DFT results

With r2SCAN, we obtain for Cs(Cl2)(NO3)2 in P-1 a local magnetic moment on Cl of 0.04 Bohr magnetons.